Calculated properties

Nb$_{3}$CSb (#63) | DFT-r2SCAN | reflectivity for light of wavelength 450 nm 51 % | reflectivity for light of wavelength 550 nm 52 % | reflectivity for light of wavelength 633 nm 51 % | reflectivity for light of wavelength 650 nm 52 %
BaLaCuTeSe$_{2}$ (#63), conduction electrons | r2SCAN with spin–orbit coupling | Seebeck coefficient S at T = 300 K and doping concentration 1e+18 cm⁻³ -455 μV K⁻¹ | Seebeck coefficient S at T = 300 K and doping concentration 1e+19 cm⁻³ -260 μV K⁻¹ | Seebeck coefficient S at T = 300 K and doping concentration 1e+20 cm⁻³ -95 μV K⁻¹ | Seebeck coefficient S at T = 300 K and doping concentration 1e+21 cm⁻³ -22 μV K⁻¹
C12H8P8 (P-1) | DFT-HSE06 | theoretical direct band gap 2.85 eV | theoretical band gap including spin-orbit coupling 2.83 eV
MgAu$_{2}$SiS$_{2}$TeSe (#9) | DFT-HSE06 | theoretical E$_{gap}$ 0.00 eV